Simulation summary

| Formula | Space group | Theory | Remark | Result |
|---|---|---|---|---|
| Ba2IrNiO6 | Fm-3m | r2SCAN | doubtful: the cell isn't fully relaxed | cell volume 519.6 Å³; number of formula units Z 4 |
| SnSeS | P-3m1 | r²SCAN+rVV10 | - | unit-cell volume (6 atoms) 148.0 Å³ |
| Na$_{4}$Lu$_{4}$Se$_{5}$S$_{3}$ | Cm | PET-OMAD-S (machine-learned potential) | - | unit cell volume 741.1 Å³; number of formula units Z 2 |
| Ni$_{2}$HfTiO$_{6}$ | R3 | r2SCAN | - | unit cell volume (hexagonal axes) 317.9 Å³; number of atoms in the cell 30 |
| Fe$_{4}$IrGa$_{5}$ | P4/mmm | LDA | - | unit cell volume 116.8 Å³; number of formula units Z 1; volume per atom 11.68 Å³ |
| BiAlRuTe5 | Pmn21 | r²SCAN+rVV10 | - | volume of the conventional unit cell (80 atoms) 2414 Å³ |
| Mo2Re2S5Se3 | Cm | PBE+D3(BJ) | - | unit cell volume (24 atoms) 429.5 Å³; volume per atom 17.90 Å³ |
| Ti4CdC2P | P-6m2 | r2SCAN | - | unit cell volume (Z = 1) 110.4 Å³ |